- ordered GeTe₀.₅Se₀.₅ (Pmc2₁, No. 26): r2SCAN+rVV10 and r2SCAN elastic tensor component C44 8.4 GPa, elastic tensor component C55 9.5 GPa, elastic tensor component C66 52.9 GPa
- CaAg(SO₄)₂ (P1̄, No. 2): DFT (r2SCAN) elastic tensor component C11 155 GPa, elastic tensor component C12 16.7 GPa, elastic tensor component C13 44.0 GPa, elastic tensor component C22 55.6 GPa, elastic tensor component C23 27.6 GPa, elastic tensor component C33 39.8 GPa
- Ga₂CrMoO₆ (C2/c, No. 15): r2SCAN+U elastic tensor component C11 243 GPa, elastic tensor component C12 147 GPa, elastic tensor component C13 124 GPa, elastic tensor component C22 272 GPa, elastic tensor component C23 142 GPa, elastic tensor component C33 295 GPa
- Ag₅Ni₂F₁₂ (C2/m, No. 12): r2SCAN+U elastic tensor component C44 10.6 GPa, elastic tensor component C55 11.4 GPa, elastic tensor component C66 7.1 GPa, elastic tensor component C15 4.2 GPa, elastic tensor component C25 -3.6 GPa, elastic tensor component C35 -0.5 GPa